Computed values

tetragonal ordered Mg₀.₂Hg₀.₄Cd₀.₄Se [I4̄m2] was studied in r2SCAN+rVV10, where its Pugh's ductility index (B/G) equals 3.75, its longitudinal sound velocity vL equals 3.41 km/s, its shear wave velocity equals 1.51 km/s, its mean sound speed equals 1.71 km/s, its Debye temperature TD equals 167 K and its amorphous limit of the lattice thermal conductivity equals 0.39 W/mK.
orthorhombic CoMn [Imma] was studied in r2SCAN meta-GGA (remark: metallic, and in good metals electrons carry most of the heat), where its Pugh's ductility index (B/G) equals 1.65, its longitudinal sound velocity vL equals 5.74 km/s, its shear wave velocity equals 3.32 km/s, its mean sound speed equals 3.69 km/s, its Debye temperature TD equals 474 K and its amorphous limit of the lattice thermal conductivity equals 1.3 W/mK.
rhombohedral MgBa₂C₆O₆N₆ [R3̄] was studied in r2SCAN meta-GGA, where its Pugh's ductility index (B/G) equals 2.07, its longitudinal sound velocity vL equals 5.55 km/s, its shear wave velocity equals 3.01 km/s, its mean sound speed equals 3.36 km/s, its Debye temperature TD equals 444 K and its amorphous limit of the lattice thermal conductivity equals 1.3 W/mK.
monoclinic V₂CrTe₆ [C2/m] was studied in r2SCAN+rVV10 (remark: metallic, and in good metals electrons carry most of the heat), where its Pugh's ductility index (B/G) equals 2.41, its longitudinal sound velocity vL equals 2.91 km/s, its shear wave velocity equals 1.50 km/s, its mean sound speed equals 1.68 km/s, its Debye temperature TD equals 168 K and its amorphous limit of the lattice thermal conductivity equals 0.37 W/mK.
monoclinic Bi₃Sb₂ [Cm] was studied in r2SCAN+rVV10 (remark: metallic, and in good metals electrons carry most of the heat), where its Pugh's ductility index (B/G) equals 1.82, its longitudinal sound velocity vL equals 2.72 km/s, its shear wave velocity equals 1.53 km/s, its mean sound speed equals 1.70 km/s, its Debye temperature TD equals 157 K and its amorphous limit of the lattice thermal conductivity equals 0.31 W/mK.
monoclinic Al₂PdSr₂ [C2/c] was studied in r2SCAN meta-GGA (remark: metallic, and in good metals electrons carry most of the heat), where its Pugh's ductility index (B/G) equals 2.01, its longitudinal sound velocity vL equals 4.12 km/s, its shear wave velocity equals 2.26 km/s, its mean sound speed equals 2.52 km/s, its Debye temperature TD equals 249 K and its amorphous limit of the lattice thermal conductivity equals 0.53 W/mK.
tetragonal Pd₅MgYP₂ [P4/mmm] was studied in r2SCAN meta-GGA (remark: metallic, and in good metals electrons carry most of the heat), where its Pugh's ductility index (B/G) equals 2.49, its longitudinal sound velocity vL equals 5.19 km/s, its shear wave velocity equals 2.65 km/s, its mean sound speed equals 2.97 km/s, its Debye temperature TD equals 353 K and its amorphous limit of the lattice thermal conductivity equals 0.93 W/mK.
monoclinic InZn₂Cu [P2₁/m] was studied in r2SCAN meta-GGA (remark: metallic, and in good metals electrons carry most of the heat), where its Pugh's ductility index (B/G) equals 5.75, its longitudinal sound velocity vL equals 3.56 km/s, its shear wave velocity equals 1.34 km/s, its mean sound speed equals 1.52 km/s, its Debye temperature TD equals 178 K and its amorphous limit of the lattice thermal conductivity equals 0.54 W/mK.